Cd₃BeTe₄ in P4̄3m, Be vacancy (V_Be), in the growth regime where the defect forms most readily by r2SCAN+rVV10 with HSE06 band edges (remark: further charges may be stable) → formation energy with Fermi level at valence band top (charge -2) 2.52 eV
Ga₈SbAs₇ in F4̄3m, Sb-on-As antisite (Sb_As), Wyckoff position 4b at (0.5, 0.5, 0.5), most favourable chemical potential limit for the defect by r2SCAN with HSE06 band edges → formation energy with Fermi level at valence band top (charge 0) 0.13 eV